Simulation summary

Task: estimate the GGA-PBEsol result for NaInS2 (space group R-3m).
Answer: entropy at 298.15 K 128.84 J/(mol K)

Q: What does PET-OMAD-S (machine-learned potential) give for tetragonal W$_2$Nb (space group I4/mmm, tetragonal)?
A: The entropy at 298.15 K is 97.44 J/(mol K).

Q: What does GGA-PBEsol give for rhombohedral YKSe$_2$ (space group R-3m, rhombohedral)?
A: The entropy at 298.15 K is 154.28 J/(mol K).

Task: estimate the GGA-PBEsol result for hcp Ru (space group P63/mmc).
Answer: entropy at 298.15 K 27.45 J/(mol K)
When Ru (P63/mmc) is measured, the standard entropy is 28.9 J/(mol K) (hcp, 298 K).

Task: estimate the PET-OMAD-S (machine-learned potential) result for wurtzite magnesium telluride (MgTe).
Answer: entropy at 298.15 K 78.30 J/(mol K)
Experimentally, it has a standard entropy of 74.5 J/(mol K) (hexagonal, 298 K).

Q: What does PET-OMAD-S (machine-learned potential) give for TaHfC2 (space group P-3m1)?
A: The entropy at 298.15 K is 88.12 J/(mol K).

Task: estimate the GGA-PBEsol result for hexagonal-diamond germanium (Ge) (space group P6$_3$/mmc, hexagonal) (lonsdaleite-type starting structure).
Answer: entropy at 298.15 K 32.45 J/(mol K)
Experimentally, Ge (diamond) has a standard entropy of 31.1 J/(mol K) (298 K, marked uncertain).

Q: What does PET-OMAD-S (machine-learned potential) give for trigonal RhRu (space group P-3m1, trigonal)?
A: The entropy at 298.15 K is 56.88 J/(mol K).

Task: estimate the PET-OMAD-S (machine-learned potential) result for rhombohedral tetraaluminium tricarbide (Al4C3) (at 15 GPa).
Answer: entropy at 298.15 K 81.90 J/(mol K)
Measurements on Al4C3 (R-3m) at ambient pressure find a standard entropy of 21.26 cal/(mol K) (298 K).

Q: What does PET-OMAD-S (machine-learned potential) give for D022 titanium trialuminide (TiAl3) (space group I4/mmm, tetragonal)?
A: The entropy at 298.15 K is 91.68 J/(mol K).
Experimentally, TiAl3 (I4/mmm) has a standard entropy of 94.56 J/(mol K) (298 K).

Q: What does GGA-PBEsol give for hexagonal SrGa$_2$ (strontium digallide) (space group P6/mmm, hexagonal)?
A: The entropy at 298.15 K is 122.97 J/(mol K).

Task: estimate the GGA-PBEsol result for AlB2-type TaB2 (space group P6/mmm).
Answer: entropy at 298.15 K 47.73 J/(mol K)
Measurements on it find a standard entropy of 44.4 J/(mol K) (298 K).